With HSE06, we obtain for Hf2ZrNi4Ge2Si2 in Imm2 a cell volume (Z = 2) of 315.1 Å³ and a volume per atom of 14.32 Å³.
Calculations on Tl$_2$AuBr$_4$ in P4/mmm, no. 123 with r²SCAN+rVV10 yield a cell volume of 235.3 Å³ and a number of atoms in the cell of 7.
Calculations on Zr$_2$Ti$_2$BiSb in I4mm, no. 107 with WC yield a cell volume of 250.2 Å³ and a number of atoms in the cell of 12.
With PBEsol, we obtain for InAlP2 in P3m1 a cell volume of 91.23 Å³ and a number of atoms in the cell of 4.
Calculations on trisodium antimonate in P$\bar{4}$3n, no. 218 with PBEsol yield a cell volume of 241.6 Å³ and a number of formula units Z of 2.
Calculations on Au2S in Pn-3m with PBEsol (remark: doubtful) yield a cell volume of 146.7 Å³ and a number of formula units Z of 2.
With PBE, we obtain for Zn$_2$SO in P3m1, no. 156 a cell volume of 64.90 Å³, a number of atoms in the cell of 4 and a volume per atom of 16.23 Å³.
With PBE, we obtain for zinc-blende CdSe in F-43m a cell volume of 237.8 Å³, a number of atoms in the cell of 8 and a volume per atom of 29.73 Å³.
With PBEsol, we obtain for WBi$_2$ in I4/mcm, no. 140 a cell volume (12 atoms) of 280.4 Å³ and a volume per atom of 23.37 Å³.
With B3LYP, we obtain for antifluorite disodium selenide in Fm$\bar{3}$m, no. 225 a cell volume (12 atoms) of 321.1 Å³ and a volume per atom of 26.76 Å³.
With r²SCAN+rVV10, we obtain for La$_2$RuI$_2$ in P$\bar{3}$m1, no. 164 a cell volume of 172.7 Å³ and a number of atoms in the cell of 5.
Calculations on Bi$_2$PN in P$\bar{1}$, no. 2 with r²SCAN+rVV10 yield a cell volume (Z = 12) of 1181 Å³ and a volume per atom of 24.60 Å³.
Calculations on SrThV$_2$O$_8$ in I$\bar{4}$m2, no. 119 with r2SCAN yield a cell volume of 356.4 Å³, a number of atoms in the cell of 24 and a volume per atom of 14.85 Å³.
Calculations on Ti$_2$TaAl in Fm$\bar{3}$m, no. 225 with PBE yield a cell volume (16 atoms) of 269.8 Å³.
Calculations on AgSnTe2 in R-3m with r²SCAN+rVV10 yield a cell volume (hexagonal axes) of 326.5 Å³, a number of formula units Z of 3 and a volume per atom of 27.21 Å³.
Calculations on Ta7Ni in Im-3m with EAM (force field) yield a cell volume of 275.2 Å³ and a number of formula units Z of 2.